compound, symmetry, system, theory, result
Cs2U3WO12, #12, -, r2SCAN+U shifted to the HSE06 gap, "refractive index at 589 nm at 10° to the c axis 2.04; refractive index (589 nm, nearly ⊥ bc plane) 2.05; index of refraction along b at a wavelength of 589 nm 2.06"
K4(H6TeO6)(P4O12)·2H2O, C2/c, -, r2SCAN shifted to the HSE06 gap, zero-frequency electronic refractive index 1.54; high-frequency dielectric constant ε∞ 2.37; real refractive index (589 nm) 1.55; long-wavelength birefringence 0.017; refractive-index anisotropy at 589 nm 0.017; Abbe coefficient 75
CaCoIr2Ga4, #166, -, DFT (r2SCAN), magnitude of e²qQ/h at the Co site 4.67 MHz; highest nuclear quadrupole resonance frequency of cobalt 0.951 MHz
MgLaPtGe2, #119, "Co_Pt defect, 1/5 substitution", DFT (r2SCAN), substitution energy 2.03 eV